At the r²SCAN+rVV10 level, the (001) surface plane of Ag₅Te₄ (space group I4/m, No. 87) shows a surface energy of 0.45 J m⁻².
According to r²SCAN+rVV10, P63/mmc PtSn(10-11) on P4/nmm BaHI(001) has a minimum distance across the interface d_min of 2.69 angstrom and an interface dipole of 0.43 eV.
According to r²SCAN, ZnCoAs (space group P4/nmm, No. 129) has an unsigned quadrupole coupling constant (QCC) of Zn of 12.0 MHz, a highest Zn NQR frequency of 3.61 MHz, an electric field gradient V_zz at As of -8.92 ×10²¹ V/m², an As quadrupolar asymmetry parameter η_Q of 0.00, an unsigned quadrupole coupling constant (QCC) of As of 67.1 MHz and a highest As NQR frequency of 33.5 MHz.
At the r²SCAN level, Th2Co2Tl (space group Cmmm) shows a theoretical density of 12.07 g cm⁻³, a formation energy ΔE_cp relative to the most competing phases of -12 meV atom⁻¹, a crystal binding energy relative to isolated atoms of 4.89 eV atom⁻¹ and a density of states at the Fermi level of 0.68 per eV per atom.